Calculated properties

DFT (LDA) run on C3Ta2Ti2 (C2/m, #12) finished: average DOS within approximately ±0.4 eV of the Fermi level = 0.375 states/eV per atom
DFT (r2SCAN) run on CuRu3Ti4 (Pmmm, #47) finished: average DOS within approximately ±0.4 eV of the Fermi level = 0.581 states/eV per atom
r2SCAN+rVV10 run on TaMo2Se2Te4 (P3m1), neutral Te vacancy (site 4 of 4), 36-atom cell (remark: doubtful: the cells may differ in a second way, such as a distortion that only some of them made, so their differences needn't come from the stated change) finished: average DOS within approximately ±0.4 eV of the Fermi level = 0.398 states/eV per atom
HISS run on trigonal barium disilicide (P-3m1, #164), scandium atom occupying a barium lattice site, 16.7% Sc doping finished: average DOS within approximately ±0.4 eV of the Fermi level = 0.184 states/eV per atom
HSEsol run on Ba2CaO6Ru (Fm-3m, #225), tantalum atom occupying a calcium lattice site, on 1 of 4 sublattice sites (remark: not the ground state) finished: average DOS within approximately ±0.4 eV of the Fermi level = 0.143 states/eV per atom, spin polarisation in the vicinity of the Fermi level = 99.74 %, total magnetic moment per cell = 11 μ_B, maximum local spin moment = 1.565 μ_B
DFT (LDA) run on Mn3Se4 (Fd-3m, #227) (remark: not the ground state; doubtful: the result may owe much to the strain of another method's geometry) finished: average DOS within approximately ±0.4 eV of the Fermi level = 0.510 states/eV per atom, spin polarisation in the vicinity of the Fermi level = 58.54 %, maximum local spin moment = 4.604 μ_B
DFT (r2SCAN) run on C4MoNb2Ta (P-1, #2), P-1-type ordering (remark: doubtful: the cells may differ in a second way, such as a distortion that only some of them made, so their differences needn't come from the stated change) finished: average DOS within approximately ±0.4 eV of the Fermi level = 0.287 states/eV per atom, energy relative to the C2/m ordering = -7.053 meV atom⁻¹
r2SCAN+SOC run on Au4La3Pb4Y (C2/m, #12), lattice parameters set to La3YAu4Ge4 values finished: average DOS within approximately ±0.4 eV of the Fermi level = 0.459 states/eV per atom
HISS run on Ag2Au10La (P-1, #2), magnesium atom occupying a silver lattice site, on 1 of 4 sublattice sites finished: average DOS within approximately ±0.4 eV of the Fermi level = 0.252 states/eV per atom
r2SCAN+D3(BJ) run on 2H-tantalum disulfide (P6_3/mmc, #194) finished: average DOS within approximately ±0.4 eV of the Fermi level = 0.612 states/eV per atom
DFT (r2SCAN) run on NbAu6Ni (P4/mmm) (remark: doubtful: two programs disagree under PBEsol) finished: average DOS within approximately ±0.4 eV of the Fermi level = 1.156 states/eV per atom, maximum local spin moment = 0.000 μ_B
DFT (r2SCAN) run on Cu8SnGe (P422) finished: average DOS within approximately ±0.4 eV of the Fermi level = 0.282 states/eV per atom, Young's modulus (Voigt–Reuss–Hill average) = 74.31 GPa
HISS run on Al2Nb2Ti (P4/mbm, #127), hafnium atom occupying a titanium lattice site, on 1 of 6 sublattice sites finished: average DOS within approximately ±0.4 eV of the Fermi level = 0.469 states/eV per atom
SOGGA run on NbRuIr2 (P4/mmm) finished: average DOS within approximately ±0.4 eV of the Fermi level = 0.697 states/eV per atom
DFT-PBEsol run on Ge4SiSn3 (Amm2, #38), neutral vacancy on the germanium sublattice (site 3 of 3), 32 atoms per supercell finished: average DOS within approximately ±0.4 eV of the Fermi level = 0.249 states/eV per atom
hybrid DFT (HSE06) run on AlMg4Y6Zn (P2/m, #10), superlattice with a 1 + 1 repeat finished: average DOS within approximately ±0.4 eV of the Fermi level = 0.696 states/eV per atom